First-principles data

Na2MgZnAs2 in P-4m2 by GGA-PBEsol → volume 22 Å³ per atom
La2GeMoO8 in I-4 by r²SCAN → volume 14 Å³ per atom